DFT results

1. PdHg₂Cs₂Cl₈ (C2/m, monoclinic): r²SCAN+rVV10 mean Bader charge (Cs) 0.87 e, mean Bader charge (Hg) 0.90 e, mean Bader charge (Pd) 0.65 e, mean Bader charge (Cl) -0.52 e
2. Pt₂BaGe (Pmmn, orthorhombic): r2SCAN plasma frequency 3.83 eV, rms Fermi velocity 6.24 ×10⁵ m/s, resistivity times mean free path 22.6 ×10⁻¹⁶ Ω m², lowest plasma frequency 1.46 eV, highest plasma frequency 4.80 eV, resistivity times mean free path along best axis 15.0 ×10⁻¹⁶ Ω m²
3. P-3m1 Ni2In3(01-11) on Pbcn AlTaO4(010): r²SCAN+rVV10 shortest distance across 2.29 Å, interface dipole 0.406 eV
4. GaRbH₂AsO₄F₃ (C2/c, monoclinic): r2SCAN rms displacement at 298 K (O, a) 0.118 Å, rms displacement at 298 K (O, b) 0.155 Å, rms displacement at 298 K (O, c) 0.159 Å, rms displacement at 298 K (F, a) 0.113 Å, rms displacement at 298 K (F, b) 0.153 Å, rms displacement at 298 K (F, c) 0.128 Å
5. Nb3ICl7 (P3m1): r²SCAN+rVV10 energy above hull 15 meV/atom, cohesive energy 4.33 eV/atom, density 3.94 g/cm³, formation energy with spin-orbit coupling -1.513 eV/atom
6. SrYMg6 (Amm2): r2SCAN interband ε2 (0.5 eV) 93, interband ε2 (0.75 eV) 51, interband ε2 (1 eV) 33, interband ε2 (1.25 eV) 27, interband ε2 (1.5 eV) 21, interband ε2 (2 eV) 11
7. AlPtPdNi (I4̄m2, tetragonal): r2SCAN nearest neighbours (Ni–Pd) 2.60 Å, nearest neighbours (Ni–Pt) 2.60 Å, nearest neighbours (Pd–Al) 2.60 Å
8. BiIn₅ (C2/m, monoclinic): r2SCAN field gradient Vzz (Bi) -22.3 ×10²¹ V/m², field gradient's asymmetry (Bi) 0.25, quadrupole coupling size (Bi) 227 MHz, highest NQR line (Bi) 37.7 MHz
9. CaThF6 (Fm-3m): HISS theoretical smallest direct gap 10.10 eV, hole mass (harmonic mean over directions) 1.793 m_e, shear modulus (Hill average) 20.86 GPa, Young's modulus (Hill average) 55.49 GPa, elastic constant C11 142.7 GPa, elastic constant C12 10.15 GPa
10. Ni₃ZrSc₂ (Cmmm, orthorhombic): r2SCAN electrons per atom (filled shells, Sc 3d) 1.9, band centre from the Fermi level (filled shells, Sc 3d) -2.22 eV, electrons per atom (filled shells, Zr 4d) 3.2, band centre from the Fermi level (filled shells, Zr 4d) -2.68 eV, electrons per atom (filled shells, Ni 3d) 8.9, band centre from the Fermi level (filled shells, Ni 3d) -2.19 eV
11. CeNaTeSe (R3m, rhombohedral): r²SCAN+rVV10 shifted to the HSE06 gap refractive index at 589 nm (across c) 2.52, refractive index at 589 nm (along c) 2.36
12. U₂KO₆ (F4̄3m, cubic): r²SCAN+U nearest neighbours (U–O) 2.08 Å, nearest neighbours (K–O) 2.99 Å
13. IrMn₂N (P6̄m2, hexagonal): r2SCAN net moment 0.00 μB per atom
14. Y5Pd4Pt (P4/mmm): r2SCAN absorption of a small sphere in water (400 to 700 nm) 33 μm²/μm³, absorption of a small sphere in water (700 to 1350 nm) 8.3 μm²/μm³
15. IrNbGe (Pnma, orthorhombic), electrons: r²SCAN + SOC (remark: The undoped crystal's own electrons and holes change the coefficient by 10 μV/K or more up to 10²¹ per cm³ at 300 K, up to 10²¹ at 600 K and up to 10²¹ at 900 K, and the second set's often at heavier doping and lower temperature too. Those values, of which some even have their sign reversed, hang on the overlap, and on giving electrons and holes the same relaxation time) Seebeck coefficient at 600 K (doping 1e+18 per cm³) -1 μV/K, Seebeck coefficient at 600 K (doping 1e+19 per cm³) -1 μV/K, Seebeck coefficient at 600 K (doping 1e+20 per cm³) -2 μV/K, Seebeck coefficient at 600 K (doping 1e+21 per cm³) -9 μV/K
16. Ag₂S₂O₇ (C2/m, monoclinic): r2SCAN electron density of states mass 0.47 m_e, effective density of conduction states at 300 K 8e+18 per cm³, distance to the next conduction band 2.43 eV, hole mass 1.8 m_e, hole density of states mass 4.4 m_e, effective density of valence states at 300 K 2.3e+20 per cm³
17. Hf7ZrO16 (P-1), Al on Zr's site: r²SCAN with HSE06 band edges unpaired electrons (charge +1) 0.00, unpaired electrons (charge 0) 1, unpaired electrons (charge -1) 0.00
18. AuAgPt₈ (P2/m, monoclinic): r2SCAN density 19.82 g/cm³, mean distance to the nearest neighbour 2.775 Å, lattice constant a 4.821 Å, lattice constant b 2.775 Å, lattice constant c 11.79 Å, β of the conventional cell 97.94 °
19. Cr₃NiY₄O₁₂ (P1̄, triclinic): HSE06 theoretical least direct gap 1.59 eV
20. BeBaSiO₄ (Cm, monoclinic): HSE06 theoretical least direct gap 6.38 eV, theoretical band gap with spin-orbit coupling 6.33 eV
21. Au₃Zr₂Mg (P4/mmm, tetragonal): HISS volume 19.0 Å³ per atom
22. Cu₆NaO₈ (Fm3̄m, cubic): r²SCAN+U volume 12.4 Å³ per atom
23. HgZr4N3 (R3m), (01-12) surface: r2SCAN surface energy 1.74 J/m²
24. Rb2Pu2HfS6 (C2/m): r²SCAN+rVV10 electrons per atom (filled shells, S 3p) 4.7, band centre from the valence band top (filled shells, S 3p) -2.91 eV
25. Bi₂Sn₂RbCs (P3m1, trigonal): r²SCAN shifted to the HSE06 gap + SOC refractive index at long wavelengths 4.21, electronic permittivity 17.7, refractive index at 589 nm 3.67, birefringence at long wavelengths 0.882, birefringence at 589 nm 0.822, onset of direct absorption at 1 per μm 0.26 eV
26. BiPd₂Te (Pbcm, orthorhombic): r2SCAN colour CIELAB (L*) 85, colour CIELAB (a*) 0.00, colour CIELAB (b*) 8, colour CIELAB (C*) 8
27. CoCaF₆ (P1̄, triclinic): r²SCAN+U bulk modulus 23 GPa
28. Pd12Au3Sn (P4/mmm), 119Sn Mössbauer spectrum: r2SCAN isomer shift against CaSnO3 or SnO2 (Sn) 1.47 mm/s, quadrupole splitting (Sn) 0.29 mm/s, field gradient Vzz (Sn) -3.47 ×10²¹ V/m², field gradient's asymmetry (Sn) 0.00
29. Be2Zn3S5 (R3m), at 5 GPa: HSE06 mean electron mass 0.39 electron masses
30. CrPb₂SrF₈ (P1̄, triclinic): r²SCAN+U hole mass (along a) 3.2 m_e
31. Ni2PtSn (P4/mmm): r2SCAN shear modulus 83.9 GPa, Young's modulus 221 GPa, Poisson ratio 0.31, density 12.9 g/cm³, hydrostatic bulk modulus 198 GPa, universal anisotropy index 0.23
32. NbNi12Ga3 (P4/mmm): r2SCAN log moment slope with log volume 1.15, hydrostatic bulk modulus 210 GPa